Simulation summary

NbScS4 (C2/m, No. 12) | HSE06 + spin-orbit coupling | undoped conductivity over relaxation time (best conducting, 300 K): 0.0073 ×10¹⁸ per Ω m s | undoped conductivity over relaxation time (best conducting, 600 K): 0.55 ×10¹⁸ per Ω m s | undoped conductivity over relaxation time (best conducting, 900 K): 3.1 ×10¹⁸ per Ω m s | undoped conductivity over relaxation time (second, 300 K): 0.0052 ×10¹⁸ per Ω m s | undoped conductivity over relaxation time (second, 600 K): 0.32 ×10¹⁸ per Ω m s | undoped conductivity over relaxation time (second, 900 K): 1.5 ×10¹⁸ per Ω m s
CrFeF5 (P-1, No. 2) | hybrid DFT (HSE06) | theoretical least direct gap: 3.46 eV
MgSc2GeO6 (R3) | MACE-MPA-0 (machine-learned potential) | lowest optical phonon at the zone centre (negative if imaginary): 188.5 cm⁻¹
Sr3Ra3S5O (Cm, No. 8) | hybrid DFT (HSE06) (remark: doubtful: it includes the strain energy of another functional's geometry) | energy of mixing from RaSrS2 and RaSrO2 in the R-3m structure: 60.48 meV/atom
CuIr5Zr6 (Immm, No. 71) | DFT (r2SCAN) | unscreened plasma energy of free electrons: 4.88 eV | least unscreened plasma energy over polarisations: 4.34 eV | lowest plasmon: 14.52 eV | plasmonic quality −ε1/ε2 at 633 nm: 0.38 | sunlight absorbed by an opaque piece: 40 % | daylight through a 10 nm film: 35 %
MoGa2CaO6 (C2/c, No. 15) | r²SCAN+U | mean electron effective mass: 5.90 m_e
Pt5Ca (P6/mmm, No. 191) | DFT (r2SCAN) | mean on site force constant (Ca): 50 N/m | mean on site force constant (Pt): 197 N/m
(20-1) Fe2Y2B2C surface (C2/m, No. 12), B termination above Fe | DFT (r2SCAN) | work function: 4.69 eV
NaBiCdO4 (Imma) | DFT (r2SCAN) | quadrupole coupling size (Bi): 399 MHz | highest NQR line (Bi): 64.0 MHz | field gradient Vzz (Cd): 11.2 ×10²¹ V/m² | field gradient's asymmetry (Cd): 0.61
GaCu2Ba2F12 (P-1, No. 2) | DFT (r2SCAN) | electrons per atom (filled shells, Ga 4p): 0.5 | band centre from the valence band top (filled shells, Ga 4p): -5.18 eV | electrons per atom (filled shells, F 2p): 5.7 | band centre from the valence band top (filled shells, F 2p): -3.61 eV
Fm-3m silver (100) deposited on I4/mmm Hf3Te2 (001) | r²SCAN+rVV10 | work of separation: 0.724 J/m² | shortest distance across: 2.86 Å | contact potential: 0.276 eV
orthorhombic CdP2, C_P, site 4a: 0.01 0.73 0.15 | r²SCAN with HSE06 band edges | unpaired electrons (charge +1): 0.00 | unpaired electrons (charge 0): 1 | unpaired electrons (charge -1): 0.00